DFT results

crystal, method, remark, result
Mg3Sb2(10-11) grown on Pr2O2Te(103), r2SCAN+rVV10, -, work of separation W_sep 1.11 J/m^2; minimum distance across the interface d_min 1.95 Å; interfacial dipole shift 0.45 eV
"ZnSiAs2(100) grown on BeTe(100), coincidence cell 2", r2SCAN+rVV10, -, ideal work of separation 2.39 J/m^2; closest atomic contact across the interface 2.24 Å
CoAl(110) on Sr-ended SrHfO3(101) (orthorhombic perovskite structure), r2SCAN+rVV10, this method failed a lab check: a work of adhesion's change between two substrates, work of separation W_sep 1.42 J/m^2; metal–substrate work of adhesion W_a (not exceeding 2σ_metal) 1.42 J/m^2; Young's contact angle 118 °
Rh(111) on MoSi2(110), r2SCAN+rVV10, this method failed its lab check, work of separation W_sep 5.17 J/m^2; metal–substrate work of adhesion W_a (not exceeding 2σ_metal) 5.17 J/m^2; Young's contact angle 21 °
KAuO2(011) grown on HfSe3(001), r2SCAN+rVV10, -, work of separation W_sep 0.336 J/m^2; minimum distance across the interface d_min 3.15 Å; interfacial dipole shift -0.0843 eV
TiN(001) on Nb2C(01−11), r2SCAN+rVV10, -, work of separation W_sep 3.01 J/m^2; metal–substrate work of adhesion W_a (not exceeding 2σ_metal) 3.01 J/m^2; Young's contact angle 46 °; interlayer distance at the interface 2.07 Å
R-3m MoB2(10-14) on P42/mnm MoO2(100), r2SCAN+rVV10, -, work of separation W_sep 1.87 J/m^2; minimum distance across the interface d_min 1.46 Å; work function difference (MoB2 minus MoO2) -1.38 eV
Al(100) grown on GeS(100), r2SCAN+rVV10, this method failed a lab check: work of separation, work of separation W_sep 0.577 J/m^2
Ir(111) on TiSi2(111) (C49 structure), r2SCAN+rVV10, this method failed its lab check, work of separation W_sep 4.34 J/m^2; metal–substrate work of adhesion W_a (not exceeding 2σ_metal) 4.34 J/m^2; Young's contact angle 60 °
Na(110) on KMgF3(110), r2SCAN+rVV10, this method failed a lab check: a work of adhesion's change between two substrates, work of separation W_sep 0.39 J/m^2; metal–substrate work of adhesion W_a (not exceeding 2σ_metal) 0.39 J/m^2; Young's contact angle 60 °
Pm-3m CuAu3(100) on Fm-3m TaN(100), r2SCAN+rVV10, -, work of separation W_sep 2.25 J/m^2; minimum distance across the interface d_min 2.40 Å; work function difference (CuAu3 minus TaN) 1.88 eV
Cd(10-10) grown on ZnO(10-10), r2SCAN+rVV10, this method failed a lab check: work of separation, work of separation W_sep 1.23 J/m^2
"La2GeI2(0001) grown on hexagonal ZnS(0001)B [4H polytype], coincidence cell 2", r2SCAN+rVV10, -, work of separation W_sep 0.209 J/m^2; minimum distance across the interface d_min 3.83 Å; interfacial dipole shift -0.127 eV
Sc(0001) on TiSi2(001) (C49 structure), r2SCAN+rVV10, this method failed its lab check, work of separation W_sep 3.22 J/m^2; metal–substrate work of adhesion W_a (not exceeding 2σ_metal) 3.00 J/m^2; Young's contact angle 0 °
Mo5Si3(101) grown on LaS(100), r2SCAN+rVV10, -, work of separation W_sep 1.94 J/m^2; minimum distance across the interface d_min 2.50 Å; work function difference (Mo5Si3 minus LaS) 2.64 eV
IrO2(100) grown on BaTe3(100), r2SCAN+rVV10, this method failed a lab check: work of separation, work of separation W_sep 1.43 J/m^2
orthorhombic CaSnO3(010) grown on Mg2SiO4(101), r2SCAN+rVV10, -, work of separation W_sep 2.70 J/m^2; minimum distance across the interface d_min 2.00 Å; interfacial dipole shift 0.95 eV
HfB2(10-11) grown on SrTiO3(110), r2SCAN+rVV10, this method failed a lab check: work of separation, work of separation W_sep 1.79 J/m^2
R-3m Bi(0001) on Pm-3m NbRh3(100), r2SCAN+rVV10, -, work of separation W_sep 2.56 J/m^2; minimum distance across the interface d_min 2.62 Å; work function difference (Bi minus NbRh3) -0.488 eV
Pt(100) grown on GdSb(100), r2SCAN+rVV10, -, work of separation W_sep 3.33 J/m^2; minimum distance across the interface d_min 2.64 Å; work function difference (Pt minus GdSb) 1.71 eV
PtTe2(0001) grown on PdSe(100), r2SCAN+rVV10, this method failed a lab check: work of separation, work of separation W_sep 0.76 J/m^2
Nb(111) grown on Fe3C(110), r2SCAN+rVV10, -, work of separation W_sep 4.62 J/m^2; minimum distance across the interface d_min 2.23 Å; work function difference (Nb minus Fe3C) -0.69 eV
P4/nmm PaAs2(001) on F-43m GaP(100), r2SCAN+rVV10, this method failed a lab check: work of separation, work of separation W_sep 1.38 J/m^2
Fd-3m ScNi2(100) on P21/c ZrO2(11-1), r2SCAN+rVV10, this method failed a lab check: work of separation, work of separation W_sep 1.78 J/m^2
"ThO2(110) grown on SrF2(110), coincidence cell 2", r2SCAN+rVV10, -, work of separation W_sep 2.02 J/m^2; minimum distance across the interface d_min 2.51 Å; interfacial dipole shift 0.447 eV
Ge(110) grown on Ca3BiN(110), r2SCAN+rVV10, -, work of separation W_sep 1.31 J/m^2; minimum distance across the interface d_min 1.92 Å; interfacial dipole shift 3.04 eV
Immm RbO(011) on P63/mmc BN(0001), r2SCAN+rVV10, -, work of separation W_sep 0.24 J/m^2; minimum distance across the interface d_min 3.24 Å; interfacial dipole shift -0.12 eV
NiSb2(010) grown on TiNb3O6(10-11), r2SCAN+rVV10, this method failed a lab check: work of separation, work of separation W_sep 0.72 J/m^2
Au(111) on SrMoO4(001), r2SCAN+rVV10, this method failed a lab check: a work of adhesion's change between two substrates, work of separation W_sep 0.51 J/m^2; metal–substrate work of adhesion W_a (not exceeding 2σ_metal) 0.51 J/m^2; Young's contact angle 126 °
Ni3S2(10-11) grown on WC(10-10), r2SCAN+rVV10, -, work of separation W_sep 2.51 J/m^2; minimum distance across the interface d_min 1.79 Å; work function difference (Ni3S2 minus WC) -0.80 eV
R3m GeTe(11-20) on I41/amd HfSiO4(100), r2SCAN+rVV10, -, work of separation W_sep 0.70 J/m^2; minimum distance across the interface d_min 2.05 Å; interfacial dipole shift 0.13 eV
CsCl(110) grown on BeF2(10-11), r2SCAN+rVV10, -, work of separation W_sep 0.43 J/m^2; minimum distance across the interface d_min 2.01 Å; interfacial dipole shift -1.15 eV